DFT results

Within r2SCAN and r2SCAN+rVV10, SnBSe3 (P1) is found to have an optical permittivity ε_opt of 9.37, a lattice contribution to the permittivity ε_latt of 9.03, a refractive index of 3.06, an optical birefringence of 0.954, a normal-incidence reflectivity from ε_∞ of 0.258 and an electronic polarizability α_e of 21.7 Å³ per formula unit.
Within DFT-HSE06, AlSr3P3 (Cmce) is found to have an optical permittivity ε_opt of 6.90, a refractive index of 2.63, an optical birefringence of 0.091, a normal-incidence reflectivity from ε_∞ of 0.201 and an electronic polarizability α_e of 29.4 Å³ per formula unit.
Within DFT-r2SCAN, Mg2GeO4 (Fd-3m) is found to have an optical permittivity ε_opt of 3.17, a lattice contribution to the permittivity ε_latt of 4.86, a refractive index of 1.78, an optical birefringence of 0.000, a normal-incidence reflectivity from ε_∞ of 0.079 and an electronic polarizability α_e of 7.03 Å³ per formula unit. In the lab, it shows a refractive index of 1.768 (spinel, at 589 nm).
Within r2SCAN+U shifted to the HSE06 gap, CrAuO4 (P21/m) is found to have an optical permittivity ε_opt of 18.3, an optical anisotropy Δn in the long-wavelength limit of 4.035, a birefringence value (Δn) at λ = 589 nm of 2.996, an E_onset (direct absorption, α = 1/μm) of 1.13 eV and a calculated absorption onset relative to the band gap of 0.02 eV.
Within DFT-HSE06, PtCa2BaO5 (Immm) is found to have an optical permittivity ε_opt of 4.41, a refractive index of 2.10, an optical birefringence of 0.075, a normal-incidence reflectivity from ε_∞ of 0.126 and an electronic polarizability α_e of 16.1 Å³ per formula unit.
MoFeO4Cl (P4/nmm) was studied in DFT-HSE06, where its optical permittivity ε_opt equals 3.89, its refractive index equals 1.97, its optical birefringence equals 0.061, its normal-incidence reflectivity from ε_∞ equals 0.107 and its electronic polarizability α_e equals 13.9 Å³ per formula unit.
Within r2SCAN and r2SCAN+rVV10, Ba3Si2P4 (C2/c) is found to have an optical permittivity ε_opt of 7.96, a lattice contribution to the permittivity ε_latt of 11.1, a refractive index of 2.82, an optical birefringence of 0.118, a normal-incidence reflectivity from ε_∞ of 0.227 and an electronic polarizability α_e of 42.3 Å³ per formula unit.
ZnB2S4O16 (P21/c) was studied in DFT-r2SCAN, where its optical permittivity ε_opt equals 2.49, its lattice contribution to the permittivity ε_latt equals 2.97, its refractive index equals 1.58, its optical birefringence equals 0.036, its normal-incidence reflectivity from ε_∞ equals 0.050 and its electronic polarizability α_e equals 21.4 Å³ per formula unit.